BaAuFeF6 [C2] | MACE-MPA-0 (machine-learned potential) | unit cell volume: 339.8 Å³ | number of atoms in the cell: 18
CePd2Al7In [Cm] | DFT-PBEsol | unit cell volume: 395.7 Å³ | number of atoms in the cell: 22
Li2AgAl3O6 [C2/m] | MACE-MPA-0 (machine-learned potential) | unit cell volume (Z = 2): 228.5 Å³
ScGa3Al2P6 [C222] | DFT-HSE06 | unit cell volume (24 atoms): 512.9 Å³
CaMgPb [P4/nmm] | DFT-r2SCAN | unit cell volume (Z = 2): 168.6 Å³
Sr2Bi2O7 [C2/m] | SevenNet-0 (machine-learned potential) | unit cell volume: 446.6 Å³ | number of atoms in the cell: 22
NbN [Fm-3m] | DFT (LDA) | unit cell volume (Z = 4): 82.54 Å³
Sr5Se4Te [I4/m] | DFT-r2SCAN | unit cell volume (20 atoms): 646.6 Å³
potassium tritelluride [Pnma] | r2SCAN+rVV10 | unit cell volume (Z = 4): 736.6 Å³
Hf2GeN4 [Imma] | DFT-PBE | unit cell volume (Z = 4): 351.7 Å³
HgBe7S6Se2 [P3m1] | PET-OMat-S (machine-learned potential) | unit cell volume: 263.5 Å³ | number of atoms in the cell: 16
Fe4O3F5 [Cmcm] | r2SCAN+U | unit cell volume (Z = 4): 540.5 Å³
TiNi2Cu [Pmmn] | DFT-r2SCAN | unit cell volume (Z = 2): 94.32 Å³ | volume per atom: 11.79 Å³
LiHfIrSi [F-43m] | SCAN+rVV10 | unit cell volume: 225.9 Å³ | number of atoms in the cell: 16
yttrium nitride [P6_3/mmc] | DFT-r2SCAN | unit cell volume: 68.61 Å³ | number of formula units Z: 2
FrK2Au3Sb2 [R-3m] | DFT-r2SCAN | unit cell volume (hexagonal axes): 788.5 Å³ | number of formula units Z: 3 | volume per atom: 32.85 Å³
RbLiMoO4 [Cc] | r2SCAN+rVV10 | unit cell volume: 499.8 Å³ | number of atoms in the cell: 28
Pd2Ni2SnGe [P-1] | DFT-r2SCAN | unit cell volume (12 atoms): 176.9 Å³
indium(III) telluride [P6_1] | r2SCAN+rVV10 | unit cell volume: 1079 Å³ | number of formula units Z: 6 | volume per atom: 35.96 Å³
W2ZnS4 [Fd-3m] | PET-MAD-S 1.6 (machine-learned potential) | unit cell volume (56 atoms): 995.7 Å³
Zn4TiO5 [P-1] | r2SCAN+U | unit cell volume: 916.8 Å³ | number of atoms in the cell: 80
SrZn4 [I4/mmm] | DFT-HSE06 | unit cell volume (10 atoms): 203.7 Å³
Zn4SeSTe2 [I-4] | DFT-r2SCAN | unit cell volume: 389.8 Å³ | number of formula units Z: 2
BaLu2S4 [Fd-3m] | DFT-r2SCAN | unit cell volume (56 atoms): 1603 Å³ | volume per atom: 28.63 Å³
Pd8Si [Pmmn] | DFT-r2SCAN | unit cell volume: 271.4 Å³ | number of atoms in the cell: 18
PbThF6 [P-6m2] | r2SCAN+rVV10 | unit cell volume (8 atoms): 111.9 Å³ | volume per atom: 13.99 Å³
LiPbSeI [R3m] | r2SCAN+rVV10 | unit cell volume (hexagonal axes, Z = 3): 339.5 Å³
ordered In0.75Ga0.25S [P3m1] | PBE+D3(BJ) | unit cell volume: 199.7 Å³ | number of atoms in the cell: 8
Y6WO12 [R-3] | PET-MAD-S 1.6 (machine-learned potential) | unit cell volume (hexagonal axes): 769.8 Å³ | number of atoms in the cell: 57
Sr2ZnGeN [P2_1/m] | PET-OMat-S (machine-learned potential) | unit cell volume (10 atoms): 237.6 Å³ | volume per atom: 23.76 Å³
V9O22 [P-1] | r2SCAN+U | unit cell volume (124 atoms): 1524 Å³
Mg2CdZnTe4 [Amm2] | DFT (LDA) | unit cell volume: 500.1 Å³ | number of atoms in the cell: 16